1. C4H14F4N2O2V [P-1]: r2SCAN+rVV10 unit cell volume 405.0 Å³, number of formula units Z 2, volume per atom 7.500 Å³
2. HfZrCN [Cm]: GGA-PBEsol unit cell volume 193.9 Å³, number of formula units Z 4
3. MgBaBO3F [P-6]: SevenNet-l3i5 (machine-learned potential) unit cell volume 98.03 Å³, number of atoms in the cell 7
4. BiIn8Ga16Al7O48 [C2]: r2SCANh unit cell volume 1790 Å³, number of formula units Z 2, volume per atom 11.19 Å³
5. ZrGeC2 [R3m]: r²SCAN unit cell volume (hexagonal axes) 172.0 Å³, number of formula units Z 3
6. Ga2Ir2Sr [I4/mmm]: r²SCAN unit cell volume 193.1 Å³, number of formula units Z 2
7. LaYTa2O8 [C2]: SG4 unit cell volume 307.4 Å³, number of formula units Z 2, volume per atom 12.81 Å³
8. Mg4NaBa3 [P4/mmm]: GGA-PBEsol unit cell volume 291.8 Å³, number of formula units Z 1, volume per atom 36.47 Å³
9. Mn2LaGeSi [I4mm]: SevenNet-0 (machine-learned potential) unit cell volume 176.8 Å³, number of atoms in the cell 10
10. Sn2Mg [C2/c]: N12 unit cell volume 287.8 Å³, number of atoms in the cell 12
11. Ni3Sn2Sb2 [C2/m]: PET-OMAD-S (machine-learned potential) unit cell volume (14 atoms) 248.5 Å³
12. TiNbC2 [P-6m2]: GGA-PBE unit cell volume 44.99 Å³, number of formula units Z 1